Simulation summary

titanium(IV) oxide(B) [C2/m, monoclinic], (010)-oriented surface, terminated by TiO2 over TiO2
functional: r2SCAN
calculated electronic band gap of the surface: 2.81 eV

(31-1) Ba4ErRu3O12 surface [Cm, monoclinic], terminated by a half layer of O over Ba4ErRu3O4
functional: r2SCAN
remark: 4f levels left out
calculated electronic band gap of the surface: 0.39 eV

(01-15) BaCa2V2O8 surface [R-3, rhombohedral], terminated by O over O and O
functional: r2SCAN
calculated electronic band gap of the surface: 3.75 eV

(010) Ba2Bi2O2Se3 surface [C2/m, monoclinic], terminated by Se (out of Ba2Bi2O2Se3) over Ba2Bi2O2Se2 (out of Ba2Bi2O2Se3) and Ba2Bi2O2Se3
functional: r2SCAN+rVV10
calculated electronic band gap of the surface: 1.62 eV

(010) Sr2SnS4 surface [Ama2, orthorhombic], terminated by a half layer of Sr over S
functional: r2SCAN+rVV10
calculated electronic band gap of the surface: 2.92 eV

(100) CuTi2O2(PO4)2 surface [P2_1/c, monoclinic], terminated by a half layer of Cu over O
functional: r2SCAN
calculated electronic band gap of the surface: 1.09 eV

(11-20) SrPdTeO6 surface [P312, trigonal], terminated by 2 O over O
functional: r2SCAN
calculated electronic band gap of the surface: 0.51 eV

(111) CaCTeO5 surface [Pbca, orthorhombic], terminated by O over 3 O
functional: r2SCAN
calculated electronic band gap of the surface: 3.71 eV